We ran DFT (r2SCAN) on LaRu2Si2 (I4/mmm, no. 139) and found that its out-of-plane (c-axis) ρλ product is 10.31 10⁻¹⁶ Ω m².
We ran DFT (r2SCAN) on NaAg2 (Fd-3m, no. 227) (+1% biaxial strain in the (001) plane) and found that its out-of-plane (c-axis) ρλ product is 13.68 10⁻¹⁶ Ω m².
When RhCuAl2 (P3m1) (on the lattice of AgCuAl2) is calculated with DFT (PBEsol), the out-of-plane (c-axis) ρλ product is 9.270 10⁻¹⁶ Ω m².
We ran DFT (PBE) on ordered Hf0.5Ti0.5N (P4/mmm, no. 123) (1 + 1 superlattice) and found that its out-of-plane (c-axis) ρλ product is 6.320 10⁻¹⁶ Ω m².
When Be (P63/mmc, no. 194) is calculated with PW91, the out-of-plane (c-axis) ρλ product is 25.16 10⁻¹⁶ Ω m².
When PtCu (P-6m2) (on the lattice of AlCu) is calculated with DFT (r2SCAN), the out-of-plane (c-axis) ρλ product is 18.66 10⁻¹⁶ Ω m².
We ran DFT (PBEsol) on HfWMoC2 (R3m, no. 160) (on the lattice of TiWMoC2) and found that its out-of-plane (c-axis) ρλ product is 7.278 10⁻¹⁶ Ω m².
We ran DFT (r2SCAN) on hcp Y (P63/mmc, no. 194) and found that its out-of-plane (c-axis) ρλ product is 6.391 10⁻¹⁶ Ω m².